Computed values

## Mg2TeS in Cm
PET-OMAD-S+D3(BJ) (machine-learned potential) results
conventional cell volume: 201.6 Å³
number of formula units Z: 2
volume per atom: 25.20 Å³

## Al2AsSb in R3m
rVV10 results
conventional cell volume (hexagonal axes): 327.3 Å³
number of formula units Z: 3

## B2 RuGa
revPBE results
conventional cell volume (2 atoms): 28.16 Å³

## B2O3 in P32
r²SCAN results
conventional cell volume: 441.0 Å³
number of atoms in the cell: 60

## LaHfNi2 in Amm2
GAM results
conventional cell volume: 157.3 Å³
number of atoms in the cell: 8
volume per atom: 19.66 Å³

## LaCo<sub>2</sub>B<sub>2</sub> in Fddd
r²SCAN results
conventional cell volume (Z = 8): 513.1 Å³

## Sc<sub>2</sub>B<sub>2</sub>S<sub>5</sub>O in C2
MACE-MPA-0 (machine-learned potential) results
conventional cell volume: 343.9 Å³
number of atoms in the cell: 20

## Sc<sub>6</sub>CoSb<sub>2</sub> in P-62m
r²SCAN results
conventional cell volume: 197.3 Å³
number of atoms in the cell: 9

## TaBeB in P-6m2
GGA-PBE results
conventional cell volume (Z = 1): 29.91 Å³

## Ge3Sn in P21/m
r²SCAN results
conventional cell volume: 206.4 Å³
number of atoms in the cell: 8

## La<sub>6</sub>AsP<sub>3</sub> in Cm
MACE-MPA-0 (machine-learned potential) results
conventional cell volume: 650.6 Å³
number of formula units Z: 2
volume per atom: 32.53 Å³

## wurtzite-derived MgGeN<sub>2</sub>
optB88-vdW results
conventional cell volume: 194.3 Å³
number of atoms in the cell: 16
volume per atom: 12.15 Å³

## MgIn<sub>2</sub>SiO<sub>6</sub> in I4/m
r²SCAN results
conventional cell volume: 200.4 Å³
number of atoms in the cell: 20

## Sc3P in Pnma
r²SCAN results
conventional cell volume: 330.2 Å³
number of formula units Z: 4

## h-BN in P6<sub>3</sub>/mmc
GFN1-xTB (tight binding) results
conventional cell volume (Z = 2): 36.76 Å³

## α-NaFeO2-type KBiS<sub>2</sub>
r²SCAN results
conventional cell volume (hexagonal axes, Z = 3): 327.2 Å³
volume per atom: 27.27 Å³

## Ag<sub>3</sub>Zn in P6<sub>3</sub>/mmc
optPBE-vdW results
conventional cell volume (8 atoms): 138.3 Å³

## C<sub>9</sub>H<sub>7</sub>Sb<sub>3</sub> in P-1
rVV10 results
conventional cell volume: 484.2 Å³
number of atoms in the cell: 38

## CuIn<sub>2</sub>S<sub>3</sub>I in Cm
r2SCAN+rVV10 results
conventional cell volume: 356.0 Å³
number of formula units Z: 2

## L21 YAu<sub>2</sub>In
AM05 results
conventional cell volume: 327.1 Å³
number of formula units Z: 4

## MoWB8 in C2/m
GGA-PBEsol results
conventional cell volume (20 atoms): 168.3 Å³

## NbAu in P4/mmm
PET-OMat-S (machine-learned potential) results
conventional cell volume (2 atoms): 35.50 Å³

## SiGe in C2/m
LDA results
conventional cell volume: 334.9 Å³
number of atoms in the cell: 16

## RbLaCdTe<sub>3</sub> in Cmcm
r2SCAN+rVV10 results
conventional cell volume (Z = 4): 898.3 Å³
volume per atom: 37.43 Å³